Calculated properties

Calculations on boron at an interstitial site (B_i) in iridium trioxide (R-3c) with r²SCAN yield a binding energy of one added B atom of 6.04 eV, a volume that one added B atom takes up of 2.0 Å³ and a change of the cell's net moment with one B atom added of 0.00 μB. Calculations on Ca2MnCl6 (Pnnm) with r2SCAN+U+rVV10 yield a hole mass (along b) of 3.5 m_e and a hole mass (along a) of 6.7 m_e. Calculations on ordered Ba0.5Ca0.5NbO3 (R32) with r²SCAN yield a root-mean-square Fermi velocity of 6.29 10⁵ m/s, a plasma frequency along a of 4.50 eV, a plasma frequency along b of 4.50 eV and a plasma frequency along c of 4.63 eV. With r²SCAN, we obtain for Ca2Pd4GaAl3 (P-4m2) a width of hyperbolic range of 0.00 eV and a mean interband ε2 from 800 to 2500 nm of 46. Calculations on CaO5Ti2 (C2) with Hartree-Fock yield a volume of 12.0 Å³ per atom. With r²SCAN, we obtain for Nb4O12Sr3(110) (Im-3) (terminated by 2 O over Sr2Nb2O2 and, on the other side, terminated by 2 O over O) a mean surface energy of 1.43 J/m² and a mean tensile surface stress averaged over directions of 0.6 N/m. With r2SCAN+rVV10, we obtain for Ba4OPSb (I4mm) an electron density of states mass of 0.34 m_e, an effective density of conduction states at 300 K of 4.9e+18 per cm³, a distance to the next conduction band of 0.42 eV, a hole mass of 0.40 m_e, a hole density of states mass of 0.88 m_e and an effective density of valence states at 300 K of 2.1e+19 per cm³. With r²SCAN, we obtain for As4Ba2Ni3 (Fmmm) a states at the Fermi level of 0.50 per eV per atom. With r2SCAN+rVV10, we obtain for Bi3Pd3Sr2 (Immm) an interband ε2 (0.5 eV) of 29, an interband ε2 (0.75 eV) of 23, an interband ε2 (1 eV) of 25, an interband ε2 (1.25 eV) of 16, an interband ε2 (1.5 eV) of 15 and an interband ε2 (2 eV) of 12. Calculations on SrNiRuB2 (I-4m2) with r²SCAN yield a quadrupole coupling size (Ni) of 7.01 MHz, a highest NQR line (Ni) of 3.50 MHz, a field gradient Vzz (Ru) of 9.47 ×10²¹ V/m², a field gradient's asymmetry (Ru) of 0.00, a quadrupole coupling size (Ru) of 105 MHz and a highest NQR line (Ru) of 31.6 MHz. With r²SCAN, we obtain for Au5In3 (Cmcm) a plasma frequency of 5.33 eV, a rms Fermi velocity of 8.64 ×10⁵ m/s, a resistivity times mean free path of 16.2 ×10⁻¹⁶ Ω m², a lowest plasma frequency of 5.20 eV, a highest plasma frequency of 5.54 eV and a resistivity times mean free path along best axis of 15.8 ×10⁻¹⁶ Ω m². Calculations on Mn3Zr (P1) with r²SCAN yield a states at the Fermi level per eV per atom of its element (Zr 4d) of 0.87 and a states at the Fermi level per eV per atom of its element (Mn 3d) of 0.59. Calculations on cubic ruthenium aluminide (100) on top of rhombohedral NaInS2 (10-14) with r2SCAN+rVV10 with HSE06 band edges (remark: this method failed a lab check: a barrier's change between two metals on one substrate) yield an electron barrier of 0.392 eV and a hole barrier of 2.41 eV. With r2SCAN+U, we obtain for Al2VO4 (Pmmn) a bulk modulus of 215 GPa. With r²SCAN, we obtain for Co6Y12Zn (Im-3) a plasma frequency of 1.65 eV, a rms Fermi velocity of 1.62 ×10⁵ m/s, a resistivity times mean free path of 32.2 ×10⁻¹⁶ Ω m² and a spin polarisation of current of 8 %. With r²SCAN, we obtain for AsHfTa2(010) (Cmcm) a surface energy of 1.61 J/m².